First-principles data

According to r²SCAN, SnCu2Tl2Te4 (space group Ibam) has an energy of formation of -0.2 eV/atom.

At the LAK level, zinc-blende beryllium oxide (remark: doubtful: it includes the strain energy of another functional's geometry) shows an energy of formation of -3.0 eV/atom. Measurements on BeO (P63mc) find a formation enthalpy of -610 kJ/mol (298 K).

At the MACE-MPA-0+D3(BJ) (machine-learned potential) level, Zr2SiGeO8 (space group I-4m2) shows an energy of formation of -3.0 eV/atom.

According to optB86b-vdW, Sn3ZnCs2Se8 (space group P212121) has an energy of formation of -0.7 eV/atom.

At the r²SCAN level, InLa2Si (space group P4/mmm) shows an energy of formation of -0.6 eV/atom.

According to r²SCAN, Sr3AuSn3 (space group C2/m) has an energy of formation of -0.8 eV/atom.

At the PBEsol level, IrTaHf2O8 (space group Cmm2) shows an energy of formation of -2.7 eV/atom.

According to RPA@r2SCAN, Hf2B3C (space group Imm2) has an energy of formation of -0.6 eV/atom.

According to r²SCAN, RuCaSi2 (space group P21/m) has an energy of formation of -0.7 eV/atom.

At the PET-MAD-S 1.6 (machine-learned potential) level, Ge4Si (space group C2/m) shows an energy of formation of 0.0 eV/atom.

According to r2SCAN+rVV10, HgPbTlCl5 (space group C2/c) has an energy of formation of -1.1 eV/atom.

According to PBEsol+D3(BJ), HgMgS2 (space group R3m) has an energy of formation of -0.9 eV/atom.

At the r²SCAN level, Ga3ZnPt4Ca2 (space group P-4m2) shows an energy of formation of -0.9 eV/atom.

According to PET-OMat-S (machine-learned potential), Ir3Co3Sc2B4 (space group Cmmm) has an energy of formation of -0.6 eV/atom.

At the r2SCAN+rVV10 level, C7H13N13O5 (space group P-1) shows an energy of formation of -0.2 eV/atom.

According to r2SCAN+rVV10, NaK3S2 (space group Ibam) has an energy of formation of -1.2 eV/atom.

At the r²SCAN level, GaZr3Hf3Sb2 (space group P-62m) shows an energy of formation of -0.7 eV/atom.

At the r2SCAN+U level, FeCo2Zn2O5 (space group C2) shows an energy of formation of -1.4 eV/atom.

According to SCAN, Al3InAs2Sb2 (space group P3m1) (remark: doubtful: it includes the strain energy of another functional's geometry) has an energy of formation of -0.3 eV/atom.

According to r2SCAN+U, pyrochlore Mn2Ho2O7 has an energy of formation of -2.9 eV/atom.

According to r²SCAN, AlMgSc3 (space group Cmcm) has an energy of formation of -0.2 eV/atom.

According to r²SCAN, IrRu2O6 (space group P42/mnm) has an energy of formation of -1.1 eV/atom.

At the PBEsol level, Ru4NiAl3 (space group P4/mmm) shows an energy of formation of -0.4 eV/atom.

According to r2SCAN+U, VHfF6 (space group Fm-3m) has an energy of formation of -3.7 eV/atom.

According to r²SCAN, Ga4SrBa5 (space group C2/m) has an energy of formation of -0.3 eV/atom.

At the revTPSS level, Mg3CdSe3Te (space group R3m) shows an energy of formation of -1.0 eV/atom.

According to r²SCAN, AuFeY2 (space group P4/mmm) has an energy of formation of -0.3 eV/atom.

According to AM05, Cu2AgPd3 (space group P-3m1) (remark: doubtful: it includes the strain energy of another functional's geometry) has an energy of formation of -0.1 eV/atom.

At the PET-MAD-S 1.6 (machine-learned potential) level, Al3InLa (space group I4mm) shows an energy of formation of -0.4 eV/atom.

According to r2SCAN+U, MoLi5Br8 (space group Cmmm) has an energy of formation of -1.5 eV/atom.

At the r²SCAN level, Nb2Se2S (space group P21/m) shows an energy of formation of -1.1 eV/atom.

According to r²SCAN, AlHg2AgS4 (space group I-42m) has an energy of formation of -0.6 eV/atom.